Computed values

r2SCAN run on TaTi₂C₃ [P6₃/mmc] finished: cell volume V = 125.5 Å³, number of atoms in the cell = 12
LDA run on ZnCaPN [P4/nmm] finished: cell volume V (8 atoms) = 118.7 Å³
r2SCAN run on Co₂TiSc [P4/mmm] finished: cell volume V = 57.52 Å³, number of atoms in the cell = 4, volume per atom = 14.38 Å³
r2SCAN run on Cd₂SSe [P4̄m2] finished: cell volume V = 216.5 Å³, number of atoms in the cell = 8, volume per atom = 27.06 Å³
PBEsol+D3(BJ) run on Ga3AlAs4 [I-42m] finished: cell volume V = 359.8 Å³, number of atoms in the cell = 16
PBEsol run on Fe3C [Pnma] finished: cell volume V = 144.9 Å³, number of atoms in the cell = 16
LDA run on PdSi [P4/nmm] finished: cell volume V (Z = 2) = 55.03 Å³
PBE run on rhombohedral Sb [R-3m] finished: cell volume V (hexagonal axes) = 192.6 Å³, number of atoms in the cell = 6
r²SCAN+rVV10 run on AuBi₇As₈S₂₄ [P1] finished: cell volume V (40 atoms) = 953.6 Å³
MACE-MPA-0 (machine-learned potential) run on m-zirconium oxide finished: cell volume V (12 atoms) = 147.7 Å³
LDA run on Cu12Sb4S13 [I-43m] finished: cell volume V = 1020 Å³, number of formula units Z = 2
r2SCAN run on Al₂YScO₆ [P3̄m1] finished: cell volume V = 110.5 Å³, number of formula units Z = 1